Simulation summary

Compound; Space group; Functional; Elastic stiffness C11 [GPa]; Elastic stiffness C12 [GPa]; Elastic stiffness C44 [GPa]
ZrTiZn4; F-43m; r2SCAN; 207; 70.2; 76.5